r2SCAN+SOC gives Cu6Pb [R-3m, rhombohedral] a volume of the conventional unit cell (hexagonal axes, 21 atoms) of 290.2 Å³.

r2SCAN+rVV10 predicts that IrSi2 [P4/mmm, tetragonal] has a volume of the conventional unit cell of 44.82 Å³, a number of atoms in the cell of 3 and a volume per atom of 14.94 Å³.